Computed values

According to harmonic phonons (r2SCAN+U, with PBEsol+U's Born charges), Mn7Sr7O20 (space group #10) has a vibrational entropy at 298 K by r2SCAN+U of 690 J/(mol K), a harmonic heat capacity at 298 K by r2SCAN+U of 680 J/(mol K), a lowest phonon among the waves that double the cell (negative if imaginary) by r2SCAN+U of 48 cm⁻¹, a ratio of the lowest phonon gap's upper edge to its lower (1 if there is no gap) by r2SCAN+U of 1, a highest phonon at Γ without the LO shift by r2SCAN+U of 726 cm⁻¹ and a most imaginary phonon (negative, or 0 if there is none) by r2SCAN+U of 0 cm⁻¹.
At the harmonic phonons (r2SCAN+U, with PBEsol+U's Born charges) level, Mo2MgO5 (space group #63) shows a vibrational entropy at 298 K by r2SCAN+U of 142.4 J/(mol K), a harmonic heat capacity at 298 K by r2SCAN+U of 150.4 J/(mol K), a lowest phonon among the waves that double the cell (negative if imaginary) by r2SCAN+U of 55 cm⁻¹, a ratio of the lowest phonon gap's upper edge to its lower (1 if there is no gap) by r2SCAN+U of 1, a highest phonon at Γ without the LO shift by r2SCAN+U of 750 cm⁻¹ and a most imaginary phonon (negative, or 0 if there is none) by r2SCAN+U of 0 cm⁻¹.
At the harmonic phonons (r2SCAN+U, with PBEsol+U's Born charges) level, Cu2VO3(AsO4) (space group Cm) shows a vibrational entropy at 298 K by r2SCAN+U of 236 J/(mol K), a harmonic heat capacity at 298 K by r2SCAN+U of 202 J/(mol K), a lowest phonon among the waves that double the cell (negative if imaginary) by r2SCAN+U of 43 cm⁻¹, a ratio of the lowest phonon gap's upper edge to its lower (1 if there is no gap) by r2SCAN+U of 1.03, a highest phonon at Γ without the LO shift by r2SCAN+U of 987 cm⁻¹ and a most imaginary phonon (negative, or 0 if there is none) by r2SCAN+U of 0 cm⁻¹.